Computed values

We ran r²SCAN on Mn$_4$SiSb$_2$ in No. 140 and found that its volume is 18 Å³/atom.
We ran r²SCAN on KMnTe$_2$ in No. 119 and found that its volume is 34 Å³/atom.
We ran HISS on Sc$_3$CoNiZn in No. 139 (remark: doubtful: the cells may be in different spin or electronic states, so their differences needn't come from the stated change) and found that its volume is 16 Å³/atom.
We ran r²SCAN on Co$_3$Pd$_5$ in No. 25 and found that its volume is 14 Å³/atom.
We ran r2SCAN+U on Mn$_3$Ga$_2$O$_8$ in No. 12 and found that its volume is 11 Å³/atom.
We ran LDA on CdTi$_2$Mo in No. 123 and found that its volume is 16 Å³/atom.
We ran r²SCAN on Y2PtCu in P21/m and found that its volume is 22 Å³/atom.
We ran HSEsol on TaVO$_4$ in No. 26 and found that its volume is 12 Å³/atom.
We ran r2SCAN+rVV10 on PuAuBi$_2$ in No. 129 and found that its volume is 26 Å³/atom.
We ran HSE06+D3(BJ) on ZrTi$_2$S$_3$Se$_3$ in No. 156 and found that its volume is 20 Å³/atom.
When zinc nitride in No. 12 is calculated with r²SCAN, the volume is 11 Å³/atom.
We ran r2SCAN+D3(BJ) on Sn$_2$PtS$_3$Se$_3$ in No. 156 (under biaxial strain of -1.6% in the (0001) plane) and found that its volume is 23 Å³/atom.